| formula | symmetry | functional | ΔH$_{f}$ [eV per atom] |
|---|---|---|---|
| BaYCuTe$_{2}$S | No. 63 | r2SCAN+rVV10 | -1.65 |